First-principles data

The (001) surface of orthorhombic antiperovskite Ca3SiO (Pnma) (terminated by 2 Ca over Ca, from the bulk band edges) was studied in DFT-HSE06 (remark: The ionisation energy lies outside the usual range, so it may be wrong), where its surface IP equals 1.8 eV.